Calculated properties

Calculations on GaCr3VTe8 [R3m, no. 160] with r2SCAN+rVV10 yield a barycentre of the filled part of the V 3d band referenced to the Fermi energy of -1.65 eV, a Te 5s electron count per atom (filled states) of 1.8, a barycentre of the filled part of the Te 5s band referenced to the Fermi energy of -11.36 eV, a Te 5p electron count per atom (filled states) of 4.4 and a barycentre of the filled part of the Te 5p band referenced to the Fermi energy of -2.94 eV.